1. orthorhombic barium strontium titanium oxide BaSr<sub>2</sub>TiO<sub>5</sub> in Immm: r2SCAN avg. Bader charge (Ba) 1.56 e, avg. Bader charge (Sr) 1.55 e, avg. Bader charge (Ti) 2.30 e, avg. Bader charge (O) -1.39 e
2. tetragonal YAgGa<sub>6</sub> intermetallic in P4/mmm: r2SCAN avg. Bader charge (Y) 1.68 e, avg. Bader charge (Ag) -0.56 e, avg. Bader charge (Ga) -0.19 e
3. Yb4Os6O19 in I23: r2SCAN avg. Bader charge (Yb) 2.08 e, avg. Bader charge (Os) 2.14 e, avg. Bader charge (O) -1.11 e
4. TaNiIrZn in F-43m: r2SCAN avg. Bader charge (Ta) 1.48 e, avg. Bader charge (Ni) -0.25 e, avg. Bader charge (Ir) -1.57 e, avg. Bader charge (Zn) 0.34 e
5. orthorhombic calcium titanium oxide CaTi<sub>5</sub>O<sub>11</sub> in Pnma: r2SCAN avg. Bader charge (Ca) 1.64 e, avg. Bader charge (Ti) 2.35 e, avg. Bader charge (O) -1.22 e
6. rhombohedral lithium plutonium sulfide Li<sub>8</sub>PuS<sub>6</sub> in R-3: r2SCAN avg. Bader charge (Li) 0.89 e, avg. Bader charge (Pu) 1.98 e, avg. Bader charge (S) -1.51 e
7. rhombohedral Ti<sub>3</sub>Pd<sub>2</sub>In<sub>2</sub> intermetallic in R-3m: r2SCAN avg. Bader charge (Ti) 1.00 e, avg. Bader charge (Pd) -1.25 e, avg. Bader charge (In) -0.24 e
8. orthorhombic C<sub>6</sub>H<sub>8</sub>MnN<sub>10</sub>O<sub>2</sub> in Aea2: r2SCAN+rVV10 avg. Bader charge (Mn) 1.57 e, avg. Bader charge (C) 1.01 e, avg. Bader charge (O) -1.27 e, avg. Bader charge (N) -0.65 e, avg. Bader charge (H) 0.18 e
9. triclinic C<sub>12</sub>H<sub>14</sub>I<sub>2</sub>N<sub>2</sub>O<sub>8</sub> in P-1: r2SCAN+rVV10 avg. Bader charge (C) 0.21 e, avg. Bader charge (H) 0.14 e, avg. Bader charge (O) -1.06 e, avg. Bader charge (N) -1.34 e, avg. Bader charge (I) 3.33 e
10. tetragonal SrZn<sub>2</sub>InAl intermetallic in I4mm: r2SCAN avg. Bader charge (Sr) 1.36 e, avg. Bader charge (Zn) -0.57 e, avg. Bader charge (In) -0.70 e, avg. Bader charge (Al) 0.48 e
11. hexagonal strontium gold antimonide SrAuSb in P6<sub>3</sub>/mmc: r2SCAN+rVV10 avg. Bader charge (Sr) 1.46 e, avg. Bader charge (Au) -0.89 e, avg. Bader charge (Sb) -0.57 e
12. Sc5Ni2Pd in I4/mcm: r2SCAN avg. Bader charge (Sc) 1.35 e, avg. Bader charge (Ni) -2.03 e, avg. Bader charge (Pd) -2.58 e
13. tetragonal calcium cobalt rhodium boride CaCoRhB<sub>2</sub> in I-4m2: r2SCAN avg. Bader charge (Ca) 1.44 e, avg. Bader charge (Co) -0.06 e, avg. Bader charge (Rh) -0.67 e, avg. Bader charge (B) -0.35 e
14. orthorhombic Ta<sub>6</sub>CrRu<sub>5</sub> intermetallic in Cmmm: r2SCAN avg. Bader charge (Ta) 1.06 e, avg. Bader charge (Cr) -0.15 e, avg. Bader charge (Ru) -1.25 e
15. hexagonal La<sub>6</sub>PtSn<sub>2</sub> intermetallic in P-62m: r2SCAN avg. Bader charge (La) 1.02 e, avg. Bader charge (Pt) -2.31 e, avg. Bader charge (Sn) -1.89 e
16. monoclinic Fe<sub>2</sub>CoRh<sub>8</sub> intermetallic in C2/m: r2SCAN avg. Bader charge (Fe) 0.69 e, avg. Bader charge (Co) 0.46 e, avg. Bader charge (Rh) -0.23 e
17. orthorhombic La<sub>2</sub>Rh<sub>4</sub>Sn<sub>3</sub> intermetallic in Cmce: r2SCAN avg. Bader charge (La) 1.46 e, avg. Bader charge (Rh) -0.89 e, avg. Bader charge (Sn) 0.22 e
18. CuAu14Al in Amm2: r2SCAN avg. Bader charge (Cu) 0.35 e, avg. Bader charge (Au) -0.15 e, avg. Bader charge (Al) 1.79 e
19. NaMoO(P2O7) in P212121: r2SCAN+U avg. Bader charge (Na) 0.92 e, avg. Bader charge (Mo) 2.71 e, avg. Bader charge (P) 3.89 e, avg. Bader charge (O) -1.42 e
20. tetragonal calcium rhodium palladium antimonide Ca<sub>2</sub>Rh<sub>3</sub>PdSb<sub>4</sub> in P-4m2: r2SCAN avg. Bader charge (Ca) 1.45 e, avg. Bader charge (Rh) -0.85 e, avg. Bader charge (Pd) -0.59 e, avg. Bader charge (Sb) 0.06 e
21. monoclinic La<sub>6</sub>PtSe<sub>2</sub>S<sub>3</sub> in C2/m: r2SCAN+rVV10 avg. Bader charge (La) 1.58 e, avg. Bader charge (Pt) -1.92 e, avg. Bader charge (Se) -1.47 e, avg. Bader charge (S) -1.54 e
22. monoclinic cesium bismuth fluoride Cs<sub>3</sub>BiF<sub>6</sub> in P2<sub>1</sub>/c: r2SCAN avg. Bader charge (Cs) 0.92 e, avg. Bader charge (Bi) 2.21 e, avg. Bader charge (F) -0.83 e
23. hexagonal niobium zinc carbide Nb<sub>4</sub>ZnC<sub>3</sub> in P6<sub>3</sub>/mmc: r2SCAN avg. Bader charge (Nb) 1.54 e, avg. Bader charge (Zn) -0.58 e, avg. Bader charge (C) -1.86 e
24. tetragonal MgAu<sub>7</sub>Al<sub>2</sub> intermetallic in I4/mmm: r2SCAN avg. Bader charge (Mg) 1.65 e, avg. Bader charge (Au) -0.83 e, avg. Bader charge (Al) 2.08 e